* HfCu$_{6}$O$_{8}$ [Fm-3m, no. 225]: r2SCAN+U volume of the conventional unit cell 774.0 Å³, number of atoms in the cell 60
* rocksalt strontium telluride: PBEsol volume of the conventional unit cell 289.4 Å³, number of formula units Z 4, volume per atom 36.17 Å³
* CdBe$_{4}$SSe$_{4}$ [Imm2, no. 44]: r2SCAN volume of the conventional unit cell (Z = 2) 371.9 Å³, volume per atom 18.60 Å³
* UHfN$_{2}$ [P4/mmm, no. 123]: HSE06 volume of the conventional unit cell (4 atoms) 50.43 Å³
* CdSiBr$_{6}$ [R-3, no. 148]: SG4 volume of the conventional unit cell (hexagonal axes) 637.8 Å³, number of formula units Z 3
* InNiDy$_{4}$ [F-43m, no. 216]: r2SCAN volume of the conventional unit cell (96 atoms) 2454 Å³, volume per atom 25.56 Å³
* Mn3FeP4 [Cc]: r2SCAN volume of the conventional unit cell (32 atoms) 379.2 Å³
* ZrMgSe$_{3}$ [P2$_{1}$/m, no. 11]: r2SCAN+rVV10 volume of the conventional unit cell 240.2 Å³, number of atoms in the cell 10
* Sr$_{4}$O$_{3}$ [P4/nmm, no. 129]: r2SCAN volume of the conventional unit cell (70 atoms) 1632 Å³
* Cd$_{3}$HgS$_{4}$ [Pm-3m, no. 221]: r2SCAN+rVV10 volume of the conventional unit cell 161.4 Å³, number of atoms in the cell 8, volume per atom 20.17 Å³
* dysprosium osmium boride DyOs$_4$B$_4$ [#86]: PBE volume of the conventional unit cell 228.4 Å³, number of formula units Z 2
* Li2InPb [Fm-3m]: PET-MAD-S 1.6 (machine-learned potential) volume of the conventional unit cell (Z = 4) 332.6 Å³
* TiTaNb2Mo4 [R-3m]: r2SCAN volume of the conventional unit cell (hexagonal axes, Z = 3) 394.2 Å³
* MnTiSrBaSe$_{6}$ [P3m1, no. 156]: PBEsol volume of the conventional unit cell (10 atoms) 237.6 Å³, volume per atom 23.76 Å³
* pyrite-type CdS$_{2}$: PET-MAD-S 1.6 (machine-learned potential) volume of the conventional unit cell (12 atoms) 255.3 Å³, volume per atom 21.27 Å³
* Ni$_{9}$Ca$_{5}$As$_{7}$ [P-6, no. 174]: PBE volume of the conventional unit cell 354.3 Å³, number of formula units Z 1